Calculated properties

1. rhombohedral Bi₈Te₉ (space group R3̄m): PET-OMAD-S+D3(BJ) (machine-learned potential) unit cell volume (hexagonal axes) 1612 Å³, number of atoms in the cell 51
2. triclinic MoS₃ (molybdenum trisulfide) (space group P1̄): r2SCAN+rVV10 volume of the conventional unit cell 292.0 Å³, number of formula units Z 4
3. HgBe2SSe2 (space group P3m1): MS-B86bl unit-cell volume (6 atoms) 120.2 Å³
4. orthorhombic Zn₃Se₂O (space group Cmc2₁): r²SCAN conventional cell volume 439.5 Å³, number of formula units Z 4
5. Ta4AuC2As (space group P-6m2): r²SCAN unit cell volume (Z = 1) 116.2 Å³
6. orthorhombic Mg₃HgTe₄ (space group Cmmm): SevenNet-l3i5 (machine-learned potential) cell volume V 442.9 Å³, number of formula units Z 2
7. hexagonal CsMgCl3 (space group P63/mmc): PBEsol+D3(BJ) unit cell volume 258.0 Å³, number of atoms in the cell 10
8. Zn2TiTe4 (space group Pnnm): r2SCAN+rVV10 unit cell volume (14 atoms) 384.4 Å³, volume per atom 27.46 Å³
9. orthorhombic ScCoBe (space group Cmcm): r²SCAN cell volume V 313.9 Å³, number of formula units Z 8, volume per atom 13.08 Å³
10. orthorhombic Sc₄TeS (space group Imma): GGA-PBEsol conventional cell volume 533.8 Å³, number of formula units Z 4, volume per atom 22.24 Å³
11. tetragonal Zr₂Ge (space group I4/mcm): r²SCAN conventional cell volume (Z = 4) 240.3 Å³
12. tetragonal CoSnWO₆ (space group P4₂nm): r2SCAN+U+rVV10 volume of the conventional unit cell (Z = 2) 203.9 Å³